Sc3PtZn2 (P-3m1), face: (1 1 0); DFT (r2SCAN); surface energy of the most stable (110) termination: 1.32 J/m^2; Φ_(110) (most stable termination): 3.73 eV